DFT results

[GGA-PBEsol] Co2Pt2NiAl in P4mm (remark: another spin order may be lower): magnetic moment = 3.08 μB/formula unit
[DFT-LDA] Al4ZnNiMn2 in Pmmm (remark: another spin order may be lower): magnetic moment = 4.78 μB/formula unit
[r²SCAN] Mn3WV2 in P4/mmm: magnetic moment = 2.06 μB/formula unit
[r²SCAN] BN in P63/mmc: magnetic moment = 0.00 μB/formula unit
[r²SCAN] LaMn2SbBi in P3m1: magnetic moment = 0.26 μB/formula unit
[r²SCAN] AlFeMnV in F-43m (remark: doubtful): magnetic moment = 1.0 μB/formula unit
[GGA-PBE] Zr3Mo3Si2P in P-62m: magnetic moment = 0.00 μB/formula unit
[LDA (VWN)] Pt6CoMo in P4/mmm (remark: not the ground state): magnetic moment = 0.00 μB/formula unit